DFT results

Q: What does Boltzmann equation in r²SCAN+rVV10 give for ZnSiAs2 [P-4m2] (temperature: 300)?
A: The average κ_lat (r2SCAN+vdW, 300 K) is 29.7 W m-1 K-1, the r2SCAN BTE phonon thermal conductivity κph in the direction of poorest heat conduction at 300 K is 23.49 W m-1 K-1, the r2SCAN Boltzmann-transport lattice thermal conductivity anisotropy (highest/lowest direction) at 300 K is 1.40, the average phonon linewidth-to-frequency ratio at 300 K from the Boltzmann transport equation with r2SCAN is 0.50 % and the off-diagonal share of the lattice thermal conductivity at 300 K from r2SCAN Boltzmann transport is 0.16 %.
In the lab, ZnSiAs2 (I-42d) shows a thermal conductivity of 14 W/(m K) (298 K).